With MS0, we obtain for antiperovskite SnSc3C a unit-cell volume (5 atoms) of 93.64 Å³. Calculations on face-centered cubic Pm with MACE-MPA-0 (machine-learned potential) yield a conventional cell volume of 138.3 Å³ and a number of atoms in the cell of 4. Calculations on orthorhombic AlLiSi2O6 in C222, no. 21 with r2SCAN+D4 yield a cell volume V (20 atoms) of 261.8 Å³. Calculations on orthorhombic Ni5CoSi6 in Pmm2, no. 25 with HSE06 yield a unit-cell volume of 134.4 Å³ and a number of atoms in the cell of 12. With PBEsol, we obtain for chalcopyrite AgAlS2 in I-42d a volume of the unit cell (16 atoms) of 330.9 Å³. Calculations on tetragonal NbTe4 (niobium tetratelluride) in P4/mcc, no. 124 with PBEsol yield a volume of the unit cell (10 atoms) of 285.6 Å³. Calculations on tetragonal SnOsSc2 in P4/mmm, no. 123 with r2SCAN+rVV10 yield a volume of the conventional unit cell (4 atoms) of 78.68 Å³. Calculations on monoclinic PbGeN6Br2 in Pm, no. 6 with r2SCAN yield a cell volume of 180.9 Å³ and a number of atoms in the cell of 10.